Simulation summary

With HSE06, we obtain for Si2Ge3 (space group #160) a unit-cell volume (hexagonal axes) of 648.4 Å³ and a number of formula units Z of 6.
Calculations on ZnDyCsTe3 (space group #63) with HSEsol yield a unit-cell volume (Z = 4) of 846.5 Å³.
Calculations on MnCsTe2 (space group #119) with r2SCAN yield a unit cell volume of 303.9 Å³, a number of atoms in the cell of 8 and a volume per atom of 37.99 Å³.
Calculations on U2TiC2 (space group C2) with r2SCAN yield a cell volume V of 273.0 Å³ and a number of formula units Z of 4.